DFT results

scrutinyite (lead(IV) oxide); r2SCAN+SOC (remark: The undoped crystal's own electrons and holes change the coefficient by 10 μV/K or more up to 10²¹ per cm³ at 300 K, up to 10²¹ at 600 K and up to 10²¹ at 900 K, and the second set's often at heavier doping and lower temperature too. Those values, of which some even have their sign reversed, hang on the overlap, and on giving electrons and holes the same relaxation time. r2SCAN can close a real gap); intrinsic S_cc(300 K) -85 μV/K; intrinsic S_cc(600 K) -72 μV/K; intrinsic S_cc(900 K) -71 μV/K
PrP5 (P21/m); DFT-HSE06; Seebeck coefficient S of the undoped material at 300 K -176 μV/K; Seebeck coefficient S of the undoped material at 600 K -131 μV/K; Seebeck coefficient S of the undoped material at 900 K -114 μV/K